formula; space group; theory; result
Zn2PtAg; P4/mmm, tetragonal; DFT (r2SCAN); formation energy -0.33 eV/atom
Na2HgTe2; I-42d, tetragonal; r2SCAN+rVV10; "density 5.50 g/cm³; energy above competing phases -11 meV/atom; cohesive energy 2.34 eV/atom"